Within a sum over the Fermi surface (r2SCAN on LDA's structure, without spin-orbit coupling), YNiB4 in Cmmm is found to have a resistivity times mean free path, along the worst axis of 21.0 10⁻¹⁶ Ω m² and a spin polarisation of the current, negative for the minority spin of 0.0 %.